Q: What does r²SCAN+rVV10 give for Y₄AuTe₃ [Cmmm, No. 65]?
A: The net magnetic moment is 0.00 μB per formula unit.

Task: estimate the optB86b-vdW result for Lu2CI2 [R-3m].
Answer: total spin moment per formula unit 0.00 μB

Q: What does vdW-DF-cx give for CsCl-type HoRh (remark: 4f moments left out)?
A: The total magnetic moment is 0.00 μB/formula unit.

Q: What does r2SCAN give for Co₂MnSn [Fm3̄m, No. 225]?
A: The magnetic moment is 5.2 μB per formula unit.

Task: estimate the r²SCAN+rVV10 result for Cs₂SnICl₃ [Aem2, No. 39].
Answer: magnetic moment per formula unit 0.00 μB

Task: estimate the r2SCAN result for EuIrP [P2₁3, No. 198] (remark: the magnetic order is undecided).
Answer: total magnetic moment 6.85 μB per formula unit

Q: What does r2SCAN give for CaC2-type BaO₂?
A: The magnetic moment is 0.00 μB per formula unit.

Q: What does r²SCAN+U give for hexagonal FeInO₃?
A: The magnetic moment is 0.00 μB/formula unit.

Task: estimate the r²SCAN+rVV10 result for MnCuGa [P6̄2m, No. 189] (remark: other calculations of this phase find no net moment).
Answer: total magnetic moment 3.66 μB/formula unit

Task: estimate the r2SCAN result for MnRhPt₂ [Cmmm, No. 65].
Answer: magnetic moment 0.00 μB/formula unit

Task: estimate the HSE06 result for KCrO₂ [C2/m, No. 12].
Answer: net moment per formula unit 0.00 μB

Q: What does r2SCAN give for SrAg₄In₂ [I4/mmm, No. 139]?
A: The M_tot per f.u. is 0.00 μB.